With r²SCAN with spin–orbit coupling, we obtain for C₁₅H₁₂ClN₃O₅ (No. 4) a valence-band spin-splitting energy of 0.00 meV and a conduction-band spin splitting Δ_c of 0.00 meV.